DFT (r2SCAN) gives InMg2BaSi (I4mm, no. 107) a mean Bader basin volume (Ba) of 28.8 Å³, a mean Bader basin volume (Mg) of 8.8 Å³, a mean Bader basin volume (In) of 45.3 Å³ and a mean Bader basin volume (Si) of 42.2 Å³.
WC gives Al2Au3Ag (Amm2, no. 38) (remark: doubtful: it includes the strain energy of another functional's geometry) an energy of mixing from Au2Al and Ag2Al in the I4/mmm structure of -16.99 meV/atom.